Fe8GaGe2 (Immm) by r2SCAN meta-GGA -> site-resolved magnetic moment (Ga) -0.12 Bohr magnetons, site-resolved magnetic moment (Ge) -0.11 Bohr magnetons
TaMnNi6 (P4/mmm) by r2SCAN meta-GGA -> site-resolved magnetic moment (Ta) -0.06 Bohr magnetons, site-resolved magnetic moment (Mn) 3.76 Bohr magnetons
Ti2Co3Al (Cmmm) by r2SCAN meta-GGA -> site-resolved magnetic moment (Ti) -0.33 Bohr magnetons, site-resolved magnetic moment (Al) -0.03 Bohr magnetons
Li4NiMoO6 (C2) by r²SCAN+U -> site-resolved magnetic moment (Ni) 1.66 Bohr magnetons
KCdPaCl6 (P-31c) by r²SCAN+rVV10 -> site-resolved magnetic moment (Cd) 0.34 Bohr magnetons, site-resolved magnetic moment (Pa) 1.05 Bohr magnetons
Ni9Pt2Ge (P4/mmm) by r2SCAN meta-GGA -> site-resolved magnetic moment (Pt) 0.30 Bohr magnetons
Ca2Ni17 (R-3m) by r2SCAN meta-GGA -> site-resolved magnetic moment (Ca) -0.07 Bohr magnetons
C20H40CoN4O12 (P-1) by r²SCAN+rVV10 -> site-resolved magnetic moment (Co) 2.59 Bohr magnetons
Ti2Fe3Pt4 (C2/m) by r2SCAN meta-GGA -> site-resolved magnetic moment (Ti) -0.44 Bohr magnetons
Mn2Ni9Zn (P4/mmm) by r2SCAN meta-GGA -> site-resolved magnetic moment (Mn) 3.51 Bohr magnetons, site-resolved magnetic moment (Zn) -0.04 Bohr magnetons
Tl3CuCd2F9 (C2/m) by r2SCAN meta-GGA -> site-resolved magnetic moment (Cu) 0.78 Bohr magnetons
perovskite calcium ruthenium trioxide by r2SCAN meta-GGA -> site-resolved magnetic moment (Ru) 1.14 Bohr magnetons
VCr3As4 (P2/m) by r2SCAN meta-GGA -> site-resolved magnetic moment (V) -1.90 Bohr magnetons
Cs4CrCl6 (P4/mnc) by r²SCAN+U+rVV10 -> site-resolved magnetic moment (Cr) 3.46 Bohr magnetons
K3VF6 (C2/m) by r²SCAN+U -> site-resolved magnetic moment (V) 1.54 Bohr magnetons
C3H4EuN4O3 (P21/c) by r²SCAN+rVV10 -> site-resolved magnetic moment (Eu) 6.75 Bohr magnetons
Ba2In (Pnma) by r2SCAN meta-GGA -> site-resolved magnetic moment (In) 0.14 Bohr magnetons
Sr5Au2Zn (I4/mcm) by r2SCAN meta-GGA -> site-resolved magnetic moment (Zn) 0.21 Bohr magnetons
BaNi5 (P6/mmm) by r2SCAN meta-GGA -> site-resolved magnetic moment (Ba) -0.06 Bohr magnetons
TiTaCrMn (F-43m) by r2SCAN meta-GGA -> site-resolved magnetic moment (Ti) -0.45 Bohr magnetons, site-resolved magnetic moment (Ta) -0.34 Bohr magnetons, site-resolved magnetic moment (Cr) 1.68 Bohr magnetons, site-resolved magnetic moment (Mn) 1.04 Bohr magnetons
TiTaNi14 (P4/mmm) by r2SCAN meta-GGA -> site-resolved magnetic moment (Ti) -0.15 Bohr magnetons, site-resolved magnetic moment (Ta) -0.08 Bohr magnetons
Ba4Sn3VO12 (I4/mmm) by r²SCAN+U -> site-resolved magnetic moment (V) 0.82 Bohr magnetons
RbEu(SO4)2 (C2/c) by r2SCAN meta-GGA -> site-resolved magnetic moment (Eu) 6.02 Bohr magnetons
K3CeAc2S6 (C2/m) by r²SCAN+rVV10 -> site-resolved magnetic moment (Ce) 1.00 Bohr magnetons
Pu2TeF4 (R-3m) by r2SCAN meta-GGA -> site-resolved magnetic moment (Pu) 4.47 Bohr magnetons, site-resolved magnetic moment (Te) -0.06 Bohr magnetons
Nb2CrMn5B2 (P4/mbm) by r2SCAN meta-GGA -> site-resolved magnetic moment (Nb) -0.45 Bohr magnetons, site-resolved magnetic moment (Cr) -2.28 Bohr magnetons, site-resolved magnetic moment (B) -0.16 Bohr magnetons
RbWBr6 (C2/c) by r²SCAN+U+rVV10 -> site-resolved magnetic moment (W) 0.77 Bohr magnetons
LiCdMoF6 (P-31c) by r²SCAN+U -> site-resolved magnetic moment (Mo) 1.76 Bohr magnetons
C12H16N2NiO8 (P-1) by r²SCAN+rVV10 -> site-resolved magnetic moment (N) 0.04 Bohr magnetons, site-resolved magnetic moment (Ni) 1.67 Bohr magnetons
Ba2NpSe4 (Pbam) by r²SCAN+rVV10 -> site-resolved magnetic moment (Np) 3.05 Bohr magnetons
Li2EuGe (Pmmn) by r2SCAN meta-GGA -> site-resolved magnetic moment (Eu) 6.84 Bohr magnetons, site-resolved magnetic moment (Ge) -0.09 Bohr magnetons
Cs2CrCl2F4 (I4/mmm) by r²SCAN+U+rVV10 -> site-resolved magnetic moment (Cr) 1.61 Bohr magnetons